Simulation summary

Task: estimate the HISS result for Np3Tl in Pm-3m.
Answer: cell volume (4 atoms) 122.4 Å³

Q: What does r²SCAN give for TiMoIr2Co4 in Amm2?
A: The unit-cell volume (16 atoms) is 198.1 Å³.

Q: What does rev-vdW-DF2 give for 3R-MoTe2 in R3m?
A: The unit cell volume (hexagonal axes, Z = 3) is 231.7 Å³ and the volume per atom is 25.74 Å³.

Q: What does r2SCAN+rVV10 give for Bi4TeS5 in P21/m?
A: The cell volume is 556.4 Å³ and the number of atoms in the cell is 20.

Task: estimate the vdW-DF-cx result for Au2PbSnS5 in P3m1.
Answer: conventional cell volume (9 atoms) 189.3 Å³ and volume per atom 21.04 Å³

Q: What does r²SCAN give for TiRu2O6 in C2/m?
A: The cell volume (Z = 2) is 184.7 Å³ and the volume per atom is 10.26 Å³.

Q: What does PBEsol give for TaAg2Ga3 in P4mm?
A: The volume of the unit cell is 100.0 Å³ and the number of atoms in the cell is 6.

Q: What does vdW-DF-cx give for TiTaGaAl in Pmmm?
A: The conventional cell volume is 63.13 Å³ and the number of atoms in the cell is 4.